DFT results

crystal	symmetry	theory	result
Zr3Co2	C2/m	DFT (r2SCAN)	unit cell volume 359.0 Å³; number of formula units Z 4; volume per atom 17.95 Å³
trirutile-type magnesium ditantalate	-	DFT (r2SCAN)	unit cell volume (18 atoms) 205.2 Å³
Lu3SbF12	Pm	DFT (r2SCAN)	unit cell volume 196.8 Å³; number of atoms in the cell 16
BaNi2In	R-3m	DFT (r2SCAN)	unit cell volume (hexagonal axes) 279.7 Å³; number of formula units Z 3
Fe2Ti3O8	C2/m	DFT (r2SCAN)	unit cell volume (26 atoms) 280.0 Å³
Ga4GeTe4	I-4	r2SCANh	unit cell volume (18 atoms) 526.3 Å³
Ga3Al2P5	R3m	DFT (PBE)	unit cell volume (hexagonal axes) 625.7 Å³; number of formula units Z 3
CaZnTeSO8	P3m1	DFT (r2SCAN)	unit cell volume 168.4 Å³; number of formula units Z 1
Zn2Pt3	R-3m	DFT (r2SCAN)	unit cell volume (hexagonal axes) 222.0 Å³; number of atoms in the cell 15; volume per atom 14.80 Å³
LaNiRuAl2	P4/nmm	SevenNet-l3i5 (machine-learned potential)	unit cell volume 182.5 Å³; number of atoms in the cell 10; volume per atom 18.25 Å³
Sc3AlN4	P21/m	PET-OMAD-S (machine-learned potential)	unit cell volume 167.2 Å³; number of atoms in the cell 16
Mo3WTe8	Imm2	rev-vdW-DF2	unit cell volume 609.0 Å³; number of formula units Z 2
CdYAl	P63/mmc	DFT (r2SCAN)	unit cell volume 137.3 Å³; number of formula units Z 2
strontium zincate	Cmcm	rigid-ion Morse (force field)	unit cell volume 223.2 Å³; number of atoms in the cell 16
Zr7N8	P-1	DFT (PBEsol)	unit cell volume 185.7 Å³; number of atoms in the cell 15; volume per atom 12.38 Å³
tungsten(V) oxytribromide	Immm	DFT (r2SCAN)	unit cell volume (Z = 4) 539.0 Å³
titanium monosilicide	Pm-3m	rMS-RPBEl	unit cell volume 30.19 Å³; number of formula units Z 1
In3GaSb2As2	Amm2	WC	unit cell volume (16 atoms) 503.6 Å³
CaZnPt3O8	R3m	DFT (PBE)	unit cell volume (hexagonal axes) 500.4 Å³; number of atoms in the cell 39; volume per atom 12.83 Å³
In3Al3P4As2	P3m1	MS0	unit cell volume (Z = 1) 287.7 Å³
Ba3SrCa2S6	C2/m	r2SCAN+rVV10	unit cell volume (24 atoms) 678.5 Å³
HfZr3O8	P-4m2	MACE-MPA-0 (machine-learned potential)	unit cell volume 139.8 Å³; number of formula units Z 1; volume per atom 11.65 Å³
MnFeAl2	I4/mmm	DFT (r2SCAN)	unit cell volume 106.8 Å³; number of formula units Z 2
CaNi3O4	Pm-3n	OFR2	unit cell volume 156.1 Å³; number of formula units Z 2